DFT results

Task: estimate the r2SCAN result for MnCo₂P in I4̄.
Answer: volume of the conventional unit cell 362.9 Å³ and number of formula units Z 8

Q: What does r²SCAN+rVV10 give for KAsSe₂ in Cc?
A: The cell volume V is 968.0 Å³ and the number of atoms in the cell is 32.

Q: What does r2SCAN give for KYO₂ in P6₃/mmc?
A: The unit cell volume (8 atoms) is 128.2 Å³ and the volume per atom is 16.02 Å³.

Task: estimate the r²SCAN+rVV10 result for Cd₃TeSe₂ in Cc.
Answer: unit-cell volume (Z = 4) 727.9 Å³

Task: estimate the PBE+U result for Ca₃Cr₂O₇ in Cmc2₁.
Answer: volume of the unit cell (48 atoms) 562.6 Å³

Q: What does AM05 give for rock salt yttrium monoselenide?
A: The unit cell volume (Z = 4) is 187.1 Å³ and the volume per atom is 23.39 Å³.

Q: What does BEEF-vdW give for Cu₂MnZrTe₄ in Fmm2?
A: The unit-cell volume (32 atoms) is 979.9 Å³.

Q: What does r²SCAN+D3(BJ) give for C4H12Sn in Pnma?
A: The volume of the conventional unit cell (Z = 4) is 669.5 Å³ and the volume per atom is 9.845 Å³.

Q: What does r²SCAN+rVV10 give for rhombohedral sulphur?
A: The cell volume (hexagonal axes, 18 atoms) is 416.0 Å³ and the volume per atom is 23.11 Å³.

Q: What does EAM (force field) give for FeCo₂Ni in P6̄m2?
A: The unit cell volume (4 atoms) is 44.60 Å³.

Q: What does SevenNet-0 (machine-learned potential) give for MoIr₂Co in I4/mmm?
A: The unit cell volume is 111.3 Å³ and the number of formula units Z is 2.

Q: What does PBEsol+D4 give for HgGaSeI in P3m1?
A: The cell volume is 111.5 Å³ and the number of formula units Z is 1.

Q: What does AM05 give for RuSi in P63/mmc?
A: The cell volume (4 atoms) is 55.45 Å³.

Q: What does PBE give for GePb3 in P-4m2?
A: The conventional cell volume is 154.1 Å³, the number of atoms in the cell is 4 and the volume per atom is 38.53 Å³.

Task: estimate the r2SCAN result for Ti2AuAl in P4/mmm.
Answer: cell volume 65.32 Å³ and number of formula units Z 1

Q: What does r²SCAN+rVV10 give for Ba₂HgAs₂ in Cmc2₁?
A: The cell volume is 643.6 Å³ and the number of formula units Z is 4.

Q: What does r2SCAN give for PdNiIn₃ in P3̄m1?
A: The cell volume V is 188.1 Å³ and the number of atoms in the cell is 10.

Q: What does r2SCAN give for Sr₅MgGa₂ in I4/mcm?
A: The cell volume V (Z = 4) is 1233 Å³.

Q: What does PBE give for cristobalite-type aluminum orthophosphate in I4̄?
A: The unit-cell volume (12 atoms) is 193.4 Å³.

Q: What does SevenNet-0+D3(BJ) (machine-learned potential) give for β-quartz germanium oxide?
A: The unit cell volume is 148.8 Å³ and the number of formula units Z is 3.

Task: estimate the r2SCAN result for NaLa₁₆Cu₁₅Sb₃₂ in I4̄2m.
Answer: cell volume V 3245 Å³ and number of formula units Z 2

Task: estimate the r²SCAN+D4 result for Cs2NaBi in P63/mmc.
Answer: unit-cell volume (8 atoms) 381.2 Å³ and volume per atom 47.65 Å³

Q: What does r2SCAN give for Pr4Th6H6Se15 in P63/m?
A: The volume of the conventional unit cell is 1379 Å³ and the number of atoms in the cell is 62.

Q: What does r²SCAN+U+rVV10 give for NiMnCl₄ in P2₁2₁2?
A: The unit cell volume (12 atoms) is 245.4 Å³ and the volume per atom is 20.45 Å³.